Calculated properties

[LDA] ordered BaMg0.5Cd0.5Pt2In (space group C222, no. 21): volume = 22.5 Å³ per atom
[PBEsol + spin-orbit coupling] InPtTh (space group P-62m, no. 189): electron phonon coupling lambda = 0.38, three lowest branches share of lambda = 38 %, superconducting temperature = 0.00 K, superconducting temperature anisotropic = 0.18 K, Sommerfeld coefficient with phonon enhancement = 4.9 mJ/(K² mol of formula units), states of both spins at Fermi level = 0.51 per eV per atom
[r2SCAN] La2HfVN5 (space group Cmc21), (100) surface, ending in La2HfVN5 over La2HfVN5, from the bulk band edges: surface ionization energy = 3.57 eV
[r2SCAN] ordered LiGa0.5Al0.5O2 (space group Pmn21, no. 31): nearest neighbours (Al–O) = 1.77 Å, nearest neighbours (Ga–O) = 1.85 Å, nearest neighbours (Li–O) = 1.95 Å